First-principles data

[DFT (PBEsol)] Ni5Sc (P6/mmm): conventional cell volume = 73.99 Å³, number of formula units Z = 1
[SevenNet-0+D3(BJ) (machine-learned potential)] InGa2As3 (Imm2): conventional cell volume = 295.6 Å³, number of formula units Z = 2
[vdW-DF-cx] ZrSe (Cmcm): conventional cell volume (8 atoms) = 158.5 Å³
[DFT (PBEsol)] NiPt2CuMo4 (Amm2): conventional cell volume = 225.2 Å³, number of atoms in the cell = 16, volume per atom = 14.08 Å³